crystal  symmetry  functional  result  lab value
SrSiF6  R-3  r²SCAN  density ρ 3.48 g/cc; E_compound − E_competing phases 31 meV atom⁻¹; cohesion energy 5.25 eV/atom  -
Hf2Te3I  P3m1  rev-vdW-DF2  density ρ 7.97 g/cc; E_compound − E_competing phases 40 meV atom⁻¹; D(E_F) 0.45 per eV per atom  -
Sr3Co2O4Cl2  I4/mmm, No. 139  r2SCAN+U  density ρ 4.75 g/cc; E_compound − E_competing phases 20 meV atom⁻¹  -
MnCl2  P-3m1, No. 164  r2SCAN+U  density ρ 3.08 g/cc; E_compound − E_competing phases 19 meV atom⁻¹  MnCl2 (R-3m): density = 2.93 g/cm³
Hf2Ni2Bi3  R3m, No. 160  r²SCAN  density ρ 10.76 g/cc; cohesion energy 4.40 eV/atom; D(E_F) 0.29 per eV per atom  -
ThTeO4  Pca2_1, No. 29  r2SCAN+D4  density ρ 8.05 g/cc  -
hexagonal Laves phase LuOs2  -  r²SCAN  density ρ 17.79 g/cc; E_compound − E_competing phases -252 meV atom⁻¹; cohesion energy 7.26 eV/atom; D(E_F) 0.99 per eV per atom  -
RaCa(CO3)F2  P6_3/mmc, No. 194  GGA-PBEsol  density ρ 5.46 g/cc  -